First-principles data

Formula	Symmetry	Functional	Result
InZnZr4N2	No. 187	r2SCAN	unit cell volume 134.9 Å³; number of atoms in the cell 8
Cu3Pt	No. 166	PBEsol	unit cell volume (hexagonal axes, 24 atoms) 301.0 Å³